Calculated properties

[HSE06 with spin–orbit coupling] tetragonal Zr2Ni2InBi (space group #122): Seebeck coefficient S of the undoped material at 300 K = -331 uV/K, Seebeck coefficient S of the undoped material at 600 K = -183 uV/K, Seebeck coefficient S of the undoped material at 900 K = -147 uV/K
[r2SCAN with spin–orbit coupling] D024 ZrPt3 (remark: The undoped crystal's own electrons and holes change the coefficient by 10 μV/K or more up to 10²⁰ per cm³ at 300 K, up to 10²¹ at 600 K and up to 10²¹ at 900 K, and the second set's often at heavier doping and lower temperature too. Those values, of which some even have their sign reversed, hang on the overlap, and on giving electrons and holes the same relaxation time. HSE06 gives these bands no gap): thermoelectric power of the undoped crystal parallel to the a axis at 300 K = 6 uV/K, thermoelectric power of the undoped crystal parallel to the a axis at 600 K = 16 uV/K, thermoelectric power of the undoped crystal parallel to the a axis at 900 K = 31 uV/K, intrinsic Seebeck coefficient along the c axis at 300 K = -15 uV/K, intrinsic Seebeck coefficient along the c axis at 600 K = -28 uV/K, intrinsic Seebeck coefficient along the c axis at 900 K = -31 uV/K
[HSE06 with spin–orbit coupling] Ba2ZnZrS5 (space group Cmc21): thermoelectric power of the undoped crystal parallel to the a axis at 900 K = -809 uV/K, intrinsic b-axis thermopower at 900 K = 787 uV/K
[r2SCAN with spin–orbit coupling] TaS5 (space group P21/m) (remark: The undoped crystal's own electrons and holes change the coefficient by 10 μV/K or more up to 10²¹ per cm³ at 300 K, up to 10²¹ at 600 K and up to 10²¹ at 900 K, and the second set's often at heavier doping and lower temperature too. Those values, of which some even have their sign reversed, hang on the overlap, and on giving electrons and holes the same relaxation time. r2SCAN can close a real gap. HSE06 gives these bands no gap): intrinsic Seebeck coefficient along the direction of highest electrical conductivity at 300 K = -8 uV/K, intrinsic Seebeck coefficient along the direction of highest electrical conductivity at 600 K = -14 uV/K, intrinsic Seebeck coefficient along the direction of highest electrical conductivity at 900 K = -18 uV/K
[HSE06 with spin–orbit coupling] rhombohedral AuRhS2 (space group #166): Seebeck coefficient S of the undoped material at 900 K = -459 uV/K
[r2SCAN with spin–orbit coupling] monoclinic CoSbP (space group #14) (remark: The undoped crystal's own electrons and holes change the coefficient by 10 μV/K or more up to 10¹⁸ per cm³ at 300 K, up to 10¹⁹ at 600 K and up to 10²⁰ at 900 K, and the second set's often at heavier doping and lower temperature too. Those values hang on the gap, and on giving electrons and holes the same relaxation time. r2SCAN usually makes a gap too narrow. HSE06 gives these bands a gap of 0.28 eV): intrinsic Seebeck coefficient along the direction of highest electrical conductivity at 300 K = 181 uV/K, intrinsic Seebeck coefficient along the direction of highest electrical conductivity at 600 K = 137 uV/K, intrinsic Seebeck coefficient along the direction of highest electrical conductivity at 900 K = 118 uV/K, thermoelectric power of the undoped crystal along its second-best conducting axis at 300 K = 385 uV/K, thermoelectric power of the undoped crystal along its second-best conducting axis at 600 K = 199 uV/K, thermoelectric power of the undoped crystal along its second-best conducting axis at 900 K = 139 uV/K
[r2SCAN with spin–orbit coupling] monoclinic AgMnO4 (space group #14) (remark: The undoped crystal's own electrons and holes change the coefficient by 10 μV/K or more up to 10¹⁸ per cm³ at 600 K and up to 10²⁰ at 900 K, and the second set's often at heavier doping and lower temperature too. Those values hang on the gap, and on giving electrons and holes the same relaxation time. r2SCAN usually makes a gap too narrow. HSE06 gives these bands a gap of 1.41 eV): intrinsic Seebeck coefficient along the direction of highest electrical conductivity at 600 K = 219 uV/K, intrinsic Seebeck coefficient along the direction of highest electrical conductivity at 900 K = 147 uV/K, thermoelectric power of the undoped crystal along its second-best conducting axis at 600 K = -21 uV/K, intrinsic Seebeck coefficient along the least conductive principal axis at 600 K = 306 uV/K, intrinsic Seebeck coefficient along the least conductive principal axis at 900 K = 235 uV/K
[r2SCAN with spin–orbit coupling] orthorhombic ordered Sn0.25Ge0.75Te (space group #31) (remark: The undoped crystal's own electrons and holes change the coefficient by 10 μV/K or more up to 10¹⁸ per cm³ at 600 K and up to 10¹⁹ at 900 K, and the second set's often at heavier doping and lower temperature too. Those values hang on the gap, and on giving electrons and holes the same relaxation time. r2SCAN usually makes a gap too narrow. HSE06 gives these bands a gap of 0.64 eV): intrinsic Seebeck coefficient along the c axis at 300 K = 115 uV/K, intrinsic Seebeck coefficient along the c axis at 600 K = 101 uV/K, intrinsic Seebeck coefficient along the c axis at 900 K = 77 uV/K
[r2SCAN with spin–orbit coupling] orthorhombic RbY2CuS4 (space group #63) (remark: The undoped crystal's own electrons and holes change the coefficient by 10 μV/K or more up to 10¹⁸ per cm³ at 900 K, and the second set's often at heavier doping and lower temperature too. Those values hang on the gap, and on giving electrons and holes the same relaxation time. r2SCAN usually makes a gap too narrow): thermoelectric power of the undoped crystal parallel to the a axis at 600 K = -469 uV/K, thermoelectric power of the undoped crystal parallel to the a axis at 900 K = -368 uV/K, intrinsic b-axis thermopower at 600 K = -1057 uV/K, intrinsic b-axis thermopower at 900 K = -766 uV/K
[r2SCAN with spin–orbit coupling] Ba2TeSe5 (space group Cm) (remark: The undoped crystal's own electrons and holes change the coefficient by 10 μV/K or more up to 10¹⁸ per cm³ at 600 K and up to 10¹⁹ at 900 K, and the second set's often at heavier doping and lower temperature too. Those values, of which some even have their sign reversed, hang on the gap, and on giving electrons and holes the same relaxation time. r2SCAN usually makes a gap too narrow. HSE06 gives these bands a gap of 0.99 eV): intrinsic Seebeck coefficient along the direction of highest electrical conductivity at 600 K = -54 uV/K, intrinsic Seebeck coefficient along the direction of highest electrical conductivity at 900 K = -100 uV/K, thermoelectric power of the undoped crystal along its second-best conducting axis at 600 K = -68 uV/K, thermoelectric power of the undoped crystal along its second-best conducting axis at 900 K = -136 uV/K
[r2SCAN with spin–orbit coupling] monoclinic Pt3Si (remark: The undoped crystal's own electrons and holes change the coefficient by 10 μV/K or more up to 10²¹ per cm³ at 300 K, up to 10²¹ at 600 K and up to 10²¹ at 900 K, and the second set's often at heavier doping and lower temperature too. Those values hang on the overlap, and on giving electrons and holes the same relaxation time): Seebeck coefficient S of the undoped material at 300 K = 7 uV/K, Seebeck coefficient S of the undoped material at 600 K = 13 uV/K, Seebeck coefficient S of the undoped material at 900 K = 9 uV/K
[r2SCAN with spin–orbit coupling] MgHgS2 (space group Cm): Seebeck coefficient S of the undoped material at 900 K = -592 uV/K
[HSE06 with spin–orbit coupling] monoclinic AgSn2As3 (space group #9): intrinsic Seebeck coefficient along the direction of highest electrical conductivity at 300 K = 12 uV/K, intrinsic Seebeck coefficient along the direction of highest electrical conductivity at 600 K = 8 uV/K, intrinsic Seebeck coefficient along the direction of highest electrical conductivity at 900 K = -5 uV/K, thermoelectric power of the undoped crystal along its second-best conducting axis at 300 K = -3 uV/K, thermoelectric power of the undoped crystal along its second-best conducting axis at 600 K = -58 uV/K, thermoelectric power of the undoped crystal along its second-best conducting axis at 900 K = -147 uV/K
[HSE06 with spin–orbit coupling] monoclinic SrSnSe2 (space group #8): intrinsic Seebeck coefficient along the least conductive principal axis at 300 K = 525 uV/K, intrinsic Seebeck coefficient along the least conductive principal axis at 600 K = 342 uV/K, intrinsic Seebeck coefficient along the least conductive principal axis at 900 K = 247 uV/K
[r2SCAN with spin–orbit coupling] tetragonal AgCd2GaS4 (space group #121): Seebeck coefficient S of the undoped material at 900 K = -663 uV/K
[r2SCAN with spin–orbit coupling] orthorhombic YCuSnSeS2 (space group #63) (remark: The undoped crystal's own electrons and holes change the coefficient by 10 μV/K or more up to 10¹⁸ per cm³ at 900 K, and the second set's often at heavier doping and lower temperature too. Those values hang on the gap, and on giving electrons and holes the same relaxation time. r2SCAN usually makes a gap too narrow): Seebeck coefficient S of the undoped material at 600 K = -434 uV/K, Seebeck coefficient S of the undoped material at 900 K = -308 uV/K
[HSE06 with spin–orbit coupling] Ga2GeSe (space group I-42d): Seebeck coefficient S of the undoped material at 900 K = -470 uV/K
[HSE06 with spin–orbit coupling] Mo3Se4S2 (space group P3m1): Seebeck coefficient S of the undoped material at 600 K = -248 uV/K, Seebeck coefficient S of the undoped material at 900 K = -164 uV/K
[r2SCAN with spin–orbit coupling] orthorhombic CaMgSi (space group #62) (remark: The undoped crystal's own electrons and holes change the coefficient by 10 μV/K or more up to 10¹⁸ per cm³ at 300 K, up to 10¹⁹ at 600 K and up to 10²⁰ at 900 K, and the second set's often at heavier doping and lower temperature too. Those values, of which some even have their sign reversed, hang on the gap, and on giving electrons and holes the same relaxation time. r2SCAN usually makes a gap too narrow. HSE06 gives these bands a gap of 0.29 eV): thermoelectric power of the undoped crystal parallel to the a axis at 900 K = 89 uV/K, intrinsic b-axis thermopower at 600 K = -153 uV/K, intrinsic b-axis thermopower at 900 K = -102 uV/K
[HSE06 with spin–orbit coupling] tetragonal AgCu2NbSe4 (space group #111): Seebeck coefficient S of the undoped material at 900 K = 216 uV/K
[r2SCAN with spin–orbit coupling] tetragonal Cu9SbAs2S12 (space group #121) (remark: The undoped crystal's own electrons and holes change the coefficient by 10 μV/K or more up to 10²⁰ per cm³ at 300 K, up to 10²⁰ at 600 K and up to 10²¹ at 900 K, and the second set's often at heavier doping and lower temperature too. Those values hang on the overlap, and on giving electrons and holes the same relaxation time. r2SCAN can close a real gap. HSE06 gives these bands a gap of 0.62 eV): thermoelectric power of the undoped crystal parallel to the a axis at 300 K = 12 uV/K, intrinsic Seebeck coefficient along the c axis at 300 K = 113 uV/K, intrinsic Seebeck coefficient along the c axis at 600 K = 136 uV/K, intrinsic Seebeck coefficient along the c axis at 900 K = 152 uV/K
[HSE06 with spin–orbit coupling] beta-HfNI: thermoelectric power of the undoped crystal parallel to the a axis at 900 K = 134 uV/K, intrinsic Seebeck coefficient along the c axis at 900 K = 462 uV/K
[r2SCAN with spin–orbit coupling] TlAgS (space group Pnma) (remark: The undoped crystal's own electrons and holes change the coefficient by 10 μV/K or more up to 10¹⁸ per cm³ at 600 K and up to 10¹⁹ at 900 K, and the second set's often at heavier doping and lower temperature too. Those values, of which some even have their sign reversed, hang on the gap, and on giving electrons and holes the same relaxation time. r2SCAN usually makes a gap too narrow. HSE06 gives these bands a gap of 0.98 eV): Seebeck coefficient S of the undoped material at 300 K = -299 uV/K, Seebeck coefficient S of the undoped material at 600 K = -143 uV/K, Seebeck coefficient S of the undoped material at 900 K = -86 uV/K
[r2SCAN with spin–orbit coupling] orthorhombic LiYbSb (space group #62) (remark: The undoped crystal's own electrons and holes change the coefficient by 10 μV/K or more up to 10²¹ per cm³ at 300 K, up to 10²¹ at 600 K and up to 10²¹ at 900 K, and the second set's often at heavier doping and lower temperature too. Those values, of which some even have their sign reversed, hang on the overlap, and on giving electrons and holes the same relaxation time. r2SCAN can close a real gap; The holes are so heavy that they may hop rather than move in bands, which the calculation assumes): Seebeck coefficient S of the undoped material at 300 K = -76 uV/K, Seebeck coefficient S of the undoped material at 600 K = -78 uV/K, Seebeck coefficient S of the undoped material at 900 K = -73 uV/K